Calculated properties

1. PtTiO4 (I41md, #109): r²SCAN+U conventional cell volume 257.3 Å³, number of formula units Z 4
2. Sn3Si5 (R3m, #160): r²SCAN conventional cell volume (hexagonal axes) 608.5 Å³, number of formula units Z 3, volume per atom 25.35 Å³
3. Na2Zn7Al (P-4m2): GGA-PBEsol conventional cell volume 179.7 Å³, number of formula units Z 1
4. CaZn3Ga2 (P6/mmm): r²SCAN conventional cell volume (Z = 1) 108.5 Å³
5. disodium hexabromoplatinate (Na2PtBr6) (R-3, #148): r²SCAN+rVV10 conventional cell volume (hexagonal axes, 27 atoms) 741.7 Å³
6. Mn2Co2NiIrAl2 (P-4m2, #115): r²SCAN conventional cell volume (8 atoms) 98.00 Å³
7. cadmium monoxide (CdO) (Fm-3m, #225): r²SCAN conventional cell volume 105.4 Å³, number of atoms in the cell 8
8. Ir7Pt (Fmm2, #42): GFN1-xTB (tight binding) conventional cell volume 506.5 Å³, number of atoms in the cell 32, volume per atom 15.83 Å³
9. NbV3CN3 (P3m1, #156): GGA-PBEsol conventional cell volume (Z = 1) 73.57 Å³
10. GeAs (R3m): optB86b-vdW conventional cell volume (hexagonal axes, Z = 6) 289.9 Å³, volume per atom 24.16 Å³
11. Al2B2P3As (P3m1, #156): PET-OMat-S (machine-learned potential) conventional cell volume 132.5 Å³, number of formula units Z 1
12. chalcopyrite CuAlS2 (I-42d): GGA-PBE conventional cell volume (16 atoms) 300.5 Å³
13. Nb2Mo2S7Se (P3m1, #156): PBE+D3(BJ) conventional cell volume 218.6 Å³, number of formula units Z 1
14. Mo4VN4 (I4/m, #87): PET-OMat-S (machine-learned potential) conventional cell volume 187.9 Å³, number of atoms in the cell 18
15. calcium metastannate (CaSnO3) (R-3, #148): r²SCANh conventional cell volume (hexagonal axes) 397.8 Å³, number of formula units Z 6
16. RuRh3Al4 (Pmmm): OFR2 conventional cell volume 104.8 Å³, number of atoms in the cell 8
17. CdZn4S3Se2 (I-4m2, #119): GGA-PBEsol conventional cell volume 429.3 Å³, number of formula units Z 2
18. GaAl2N3 (Cmc21, #36): HSE conventional cell volume (Z = 4) 256.8 Å³
19. MoWF10 (P-1, #2): BEEF-vdW conventional cell volume 183.6 Å³, number of formula units Z 1
20. RhPt2Ge2 (P-3m1, #164): r²SCAN+SOC conventional cell volume 82.74 Å³, number of atoms in the cell 5
21. FeCoNi3 (Imm2, #44): PET-OMat-S (machine-learned potential) conventional cell volume 109.7 Å³, number of formula units Z 2
22. alpha-germanium(II) selenide: LDA conventional cell volume 173.2 Å³, number of formula units Z 4
23. wurtzite boron nitride: LDA conventional cell volume 22.99 Å³, number of formula units Z 2
24. NiAs-type nickel monotelluride (P63/mmc, #194): PET-OMat-S (machine-learned potential) conventional cell volume 73.65 Å³, number of atoms in the cell 4